Simulation summary

cubic NaBC4N4 (Fd-3m), gap: G0W0 by the Bethe-Salpeter equation (on r²SCAN's bands) => BSE-calculated electron–hole binding energy of the lowest-lying spin-singlet exciton 4.634 eV, splitting between the lowest singlet and the lowest bright exciton 607 meV, offset above S1 of the lowest singlet exciton that is not optically dark 607 meV, total oscillator strength of the lowest bright exciton 0.26 per nm³, oscillator strength of the first bright exciton along its strongest polarization direction 0.3 per nm³, exciton singlet–triplet splitting 1468.7 meV
monoclinic Mg3Cd3SSe5 (Cm), Bi replacing Mg (BiMg) (site 2 of 3), sublattice concentration 1/9 by r2SCAN => unit-cell parameter a 15.70 Å, unit cell dimension b 4.277 Å, unit cell dimension c 10.22 Å, mean distance between the dopant and its 4 nearest neighbours 2.942 Å, ΔV_atom/V_atom 2.313 %